DFT results

- O5 V2 (P1): r²SCAN+rVV10 number of electrons in occupied 3d states per V atom 2.9, barycentre of the filled part of the V 3d band referenced to the valence band edge Ev -3.08 eV, number of electrons in occupied 2p states per O atom 4.7, barycentre of the filled part of the O 2p band referenced to the valence band edge Ev -2.08 eV